BaTcO3 in Pm-3m, #221 by HSE06 => volume of the conventional unit cell 64.90 Å³, number of formula units Z 1